Computed values

Crystal; Symmetry; Method; VB effective density of states at room temperature [cm⁻³]; E(VB) − E(VB−1) in the spin channel of the valence-band maximum [eV]
VMoF6; R-3; r²SCAN+U; 1.2e+21; 0.00